Q: What does r2SCAN give for BaBiMgF7 (P21/c)?
A: The distance to the next valence band is 0.00 eV.

Q: What does r2SCAN give for amorphous Zr42Fe40Cu18 (remark: a learned potential made the glass)?
A: The density is 7.285 g/cm³, the mean coordination is 12.173, the mean bond length is 2.855 Å and the formation energy is 0.044 eV/atom.

Task: estimate the r2SCAN+rVV10 result for Si<sub>2</sub>N<sub>2</sub>O (110) covered by Ti (0001).
Answer: shortest distance across 1.99 Å and interface dipole 0.46 eV

Task: estimate the r2SCAN result for Ta<sub>0.64</sub>Ca<sub>0.16</sub>Fe<sub>0.11</sub>Au<sub>0.09</sub> glass (remark: a learned potential made the glass; the alloy has partly unmixed).
Answer: density 12.1 g/cm³

Q: What does r2SCAN shifted to the HSE06 gap give for KNa2MgH5 (Immm)?
A: The refractive index at 589 nm (along a) is 1.74, the refractive index at 589 nm (along b) is 1.73 and the refractive index at 589 nm (along c) is 1.74.

Q: What does SCAN+rVV10 give for TaYN<sub>2</sub> (P3m1) (ordered, space group P3m1, 38% unlike pairs) (remark: doubtful: it includes the strain energy of another functional's geometry)?
A: The energy of formation is -1.6 eV per atom.

Task: estimate the r2SCAN result for V6MoFe5 (Immm).
Answer: site moments (Mo) 0.58 μB

Task: estimate the r2SCAN+U result for Mn5Fe4O12 (P-1).
Answer: nearest neighbours (Mn–O) 1.94 Å and nearest neighbours (Fe–O) 1.99 Å